Formula, Method, Net moment [μB/formula unit]
kesterite-type CZTSe, r2SCAN+rVV10, 0.00